Computed values

Task: estimate the r2SCAN+rVV10 result for In3Ga9O17 (space group P6_3/mmc).
Answer: cell volume V (Z = 2) 723.8 Å³ and volume per atom 12.48 Å³

Task: estimate the r2SCAN result for CdZn4S2Se3 (space group Imm2).
Answer: volume of the unit cell 450.6 Å³ and number of formula units Z 2

Q: What does PET-OMAD-S (machine-learned potential) give for Ba2ScTaS6 (space group R-3)?
A: The unit-cell volume (hexagonal axes) is 697.2 Å³ and the number of atoms in the cell is 30.

Q: What does r2SCAN give for Rb3K2HgSb2 (space group R-3m)?
A: The conventional cell volume (hexagonal axes) is 1012 Å³ and the number of atoms in the cell is 24.

Task: estimate the rev-vdW-DF2 result for Cs2Hg6S7 (space group P42nm).
Answer: unit cell volume 835.2 Å³ and number of atoms in the cell 30

Q: What does r2SCAN give for TiPd3 (space group P6_3/mmc)?
A: The cell volume is 118.1 Å³, the number of atoms in the cell is 8 and the volume per atom is 14.76 Å³.

Task: estimate the r2SCAN result for zinc silicon arsenide (space group Ama2).
Answer: unit cell volume 692.3 Å³ and number of formula units Z 8

Task: estimate the r2SCAN+rVV10 result for NiPdO4 (space group P2/c).
Answer: unit cell volume 126.6 Å³ and number of formula units Z 2

Task: estimate the LDA result for LaFeSe3 (space group Pm-3m).
Answer: cell volume V (Z = 1) 103.9 Å³

Q: What does r2SCAN give for Ba4Zr3O10 (space group I4/mmm)?
A: The unit cell volume is 534.8 Å³, the number of formula units Z is 2 and the volume per atom is 15.73 Å³.

Q: What does r2SCAN give for CaHfF6 (space group C2/m)?
A: The volume of the unit cell is 307.7 Å³, the number of formula units Z is 2 and the volume per atom is 19.23 Å³.

Task: estimate the PBE+D3(BJ) result for GaAl2PAs2 (space group Imm2).
Answer: conventional cell volume (Z = 2) 264.0 Å³ and volume per atom 22.00 Å³